Simulation summary

Formula, Symmetry, Functional, Remark, Computed band-gap energy [eV]
Cu3CoCr8Se16, P-4m2, r²SCAN, -, 0.00
CsMgScS3, Cmcm, HSE06, -, 3.30
tetragonal ErAgS2, "I4_1md, tetragonal", r²SCAN, 4f levels left out, 1.32
Ni3Sn-type ZrNi3, -, r²SCAN, -, 0.00
cubic Sr6Al7O16, "I-43d, cubic", HSE06, -, 0.00
monoclinic Cu2Si2O5, "P2_1/c, monoclinic", r²SCAN+U+rVV10, -, 2.52
triclinic Rb2InBiIBr5, "P1, triclinic", GGA-PBEsol, -, 1.08
GaAlPSb, Pmc21, MGGAC, -, 1.14
monoclinic CsAgScCl6, "C2, monoclinic", HSE06, -, 1.50
Pm2(CN2)S2, C2/m, r²SCAN, 4f levels left out, 3.12
triclinic Ba2Cr5S10, "P-1, triclinic", r²SCAN, -, 0.00
ScZrN2, P4/mmm, GGA-PBEsol, -, 0.00